Calculations on antiferroelectric WMgPb2O6 with DFT (r2SCAN) yield a S_vib(50 K) of 36 J/(mol K), a S_vib(100 K) of 90 J/(mol K), a S_vib(200 K) of 184 J/(mol K), a S_vib(298 K) of 258 J/(mol K), a S_vib(600 K) of 412 J/(mol K) and a S_vib(1000 K) of 535 J/(mol K). With DFT (r2SCAN), we obtain for trigonal LaLi2NaP2 (space group P-3m1) a S_vib(50 K) of 10.8 J/(mol K), a S_vib(100 K) of 43.8 J/(mol K), a S_vib(200 K) of 110.4 J/(mol K), a S_vib(298 K) of 160.2 J/(mol K), a S_vib(600 K) of 258.6 J/(mol K) and a S_vib(1000 K) of 333.6 J/(mol K). With DFT (r2SCAN), we obtain for ZnGeAsP (space group R3m) a S_vib(50 K) of 13.6 J/(mol K), a S_vib(100 K) of 40.8 J/(mol K), a S_vib(200 K) of 88.4 J/(mol K), a S_vib(298 K) of 123.2 J/(mol K), a S_vib(600 K) of 189.2 J/(mol K) and a S_vib(1000 K) of 239.2 J/(mol K). With DFT (r2SCAN), we obtain for Ag2MnS3 (space group Cc) a S_vib(50 K) of 51.6 J/(mol K), a S_vib(100 K) of 103.8 J/(mol K), a S_vib(200 K) of 182.4 J/(mol K), a S_vib(298 K) of 236.4 J/(mol K), a S_vib(600 K) of 337.2 J/(mol K) and a S_vib(1000 K) of 412.8 J/(mol K). Calculations on cubic Pt2Tl2O7 (space group Fd-3m) with DFT (r2SCAN) yield a S_vib(50 K) of 21 J/(mol K), a S_vib(100 K) of 65 J/(mol K), a S_vib(200 K) of 151 J/(mol K), a S_vib(298 K) of 226 J/(mol K), a S_vib(600 K) of 388 J/(mol K) and a S_vib(1000 K) of 521 J/(mol K). With r2SCAN+rVV10, we obtain for rhombohedral GeP (space group R3m) a S_vib(50 K) of 6.2 J/(mol K), a S_vib(100 K) of 17.4 J/(mol K), a S_vib(200 K) of 38.6 J/(mol K), a S_vib(298 K) of 54.8 J/(mol K), a S_vib(600 K) of 87.2 J/(mol K) and a S_vib(1000 K) of 112.2 J/(mol K). As measured, GeP (C2/m) has a standard entropy of 63 J/(mol K) (298.15 K). Calculations on tetragonal CaSiP2 (space group P41212) with DFT (r2SCAN) yield a S_vib(50 K) of 6.8 J/(mol K), a S_vib(100 K) of 27.2 J/(mol K), a S_vib(200 K) of 68.0 J/(mol K), a S_vib(298 K) of 100.0 J/(mol K), a S_vib(600 K) of 164.4 J/(mol K) and a S_vib(1000 K) of 214.0 J/(mol K). Calculations on KLiTmF5 (space group P21/c) with DFT (r2SCAN) yield a S_vib(50 K) of 14.4 J/(mol K), a S_vib(100 K) of 52.8 J/(mol K), a S_vib(200 K) of 132.8 J/(mol K), a S_vib(298 K) of 196.0 J/(mol K), a S_vib(600 K) of 324.0 J/(mol K) and a S_vib(1000 K) of 423.2 J/(mol K).